{"compound": "Rb2NaAgTi2O6", "space_group": "C2, monoclinic", "method": "DFT-PBEsol", "volume of the unit cell [Å³]": 359.9, "number of formula units Z": 2}
{"compound": "orthorhombic PdS2", "space_group": "Pbca, orthorhombic", "method": "r²SCAN-L", "unit cell volume (Z = 4) [Å³]": 244.1, "volume per atom [Å³]": 20.34}
{"compound": "NiCu5Al6", "space_group": "Cmmm, orthorhombic", "method": "EAM (force field)", "remark": "doubtful: it relaxed to a cell whose proportions differ from the given one's by over 8%", "unit-cell volume (Z = 2) [Å³]": 351.0}
{"compound": "TiPt7", "space_group": "I4/mmm, tetragonal", "method": "EAM (force field)", "unit cell volume [Å³]": 244.2, "number of atoms in the cell": 16, "volume per atom [Å³]": 15.26}
{"compound": "PbSe2", "space_group": "I4/mcm, tetragonal", "method": "PET-MAD-S 1.6 (machine-learned potential)", "volume of the unit cell (12 atoms) [Å³]": 328.9}
{"compound": "SnHgSeTe", "space_group": "Pmm2, orthorhombic", "method": "MACE-MPA-0 (machine-learned potential)", "unit cell volume [Å³]": 123.6, "number of formula units Z": 1}
{"compound": "KLiO", "space_group": "Cmce", "method": "r²SCAN+rVV10", "unit cell volume (24 atoms) [Å³]": 341.8}
{"compound": "Mg2Zn3S2O3", "space_group": "P1", "method": "r²SCAN+D3(BJ)-ATM", "unit cell volume [Å³]": 146.4, "number of atoms in the cell": 10, "volume per atom [Å³]": 14.64}
{"compound": "Li3Ga", "space_group": "Fm-3m, cubic", "method": "DFT-PBEsol", "unit-cell volume (Z = 4) [Å³]": 248.2}
{"compound": "HgZnSeTe", "space_group": "Cc, monoclinic", "method": "DFT-PBEsol", "conventional cell volume [Å³]": 448.4, "number of atoms in the cell": 16}
{"compound": "K5Sr2Bi3", "space_group": "I4/mmm, tetragonal", "method": "PET-OMat-S (machine-learned potential)", "unit cell volume [Å³]": 907.7, "number of atoms in the cell": 20}
{"compound": "KCd2InTeSe3", "space_group": "Cm, monoclinic", "method": "r²SCAN+D3(BJ)-ATM", "unit cell volume [Å³]": 505.8, "number of formula units Z": 2, "volume per atom [Å³]": 31.62}
{"compound": "AgZrPd2", "space_group": "P63/mmc, hexagonal", "method": "DFT (LDA)", "unit-cell volume (Z = 2) [Å³]": 136.4}
{"compound": "K2ScSbTe3S", "space_group": "Pm, monoclinic", "method": "MACE-MPA-0 (machine-learned potential)", "cell volume V (Z = 1) [Å³]": 258.7}
{"compound": "LiErS2", "space_group": "R-3m, rhombohedral", "method": "rev-vdW-DF2", "unit cell volume (hexagonal axes) [Å³]": 234.8, "number of atoms in the cell": 12}
{"compound": "BaV2O5(SeO3)", "space_group": "Pnma", "method": "B3LYP", "cell volume V (48 atoms) [Å³]": 723.4, "volume per atom [Å³]": 15.07}
{"compound": "Nb4B2SnSe", "space_group": "Amm2, orthorhombic", "method": "SevenNet-l3i5 (machine-learned potential)", "cell volume V (16 atoms) [Å³]": 257.5}
{"compound": "KLaHf2O6", "space_group": "Amm2", "method": "SevenNet-l3i5 (machine-learned potential)", "conventional cell volume (Z = 2) [Å³]": 282.7}
{"compound": "VCr4Mo2", "space_group": "C2/m", "method": "DFT-r2SCAN", "unit-cell volume [Å³]": 179.8, "number of formula units Z": 2, "volume per atom [Å³]": 12.85}
{"compound": "ZrTi4MoN6", "space_group": "P3m1, trigonal", "method": "DFT-HSE06", "unit cell volume (Z = 1) [Å³]": 117.6}
{"compound": "AgP3O8", "space_group": "C2/m, monoclinic", "method": "AM05", "unit-cell volume [Å³]": 307.9, "number of formula units Z": 2}
{"compound": "KNiCoS2", "space_group": "I-4m2", "method": "DFT-r2SCAN", "unit cell volume [Å³]": 184.2, "number of formula units Z": 2}
{"compound": "high-temperature BaGeO3", "method": "DFT-r2SCAN", "volume of the unit cell (20 atoms) [Å³]": 341.4}
{"compound": "AgCd8Sb15", "space_group": "C2, monoclinic", "method": "r²SCAN+rVV10", "unit cell volume [Å³]": 1488, "number of formula units Z": 2}
{"compound": "CsK2As", "space_group": "Fm-3m, cubic", "method": "DFT-PBEsol", "unit cell volume [Å³]": 552.6, "number of formula units Z": 4}
{"compound": "Cs2Hg6S7", "space_group": "P42nm", "method": "DFT (LDA)", "conventional cell volume [Å³]": 774.6, "number of atoms in the cell": 30, "volume per atom [Å³]": 25.82}
{"compound": "Ba2TaNbO6", "space_group": "Fm-3m, cubic", "method": "DFT-r2SCAN", "cell volume [Å³]": 550.8, "number of formula units Z": 4}
{"compound": "cubic ScF3", "method": "DFT-HSE06", "cell volume (Z = 1) [Å³]": 65.65}
{"compound": "Au2CuIn", "space_group": "P4/mmm, tetragonal", "method": "DFT-PBEsol", "conventional cell volume [Å³]": 66.36, "number of formula units Z": 1, "volume per atom [Å³]": 16.59}
{"compound": "GeTa4C4Sn", "space_group": "P3m1, trigonal", "method": "DFT-PBEsol", "cell volume [Å³]": 156.4, "number of formula units Z": 1, "volume per atom [Å³]": 15.64}
{"compound": "V4Cr5", "space_group": "I4/mmm, tetragonal", "method": "DFT-r2SCAN", "unit cell volume [Å³]": 217.2, "number of atoms in the cell": 18}
{"compound": "CaPd6Pt6", "space_group": "Immm", "method": "DFT-r2SCAN", "cell volume [Å³]": 432.1, "number of formula units Z": 2}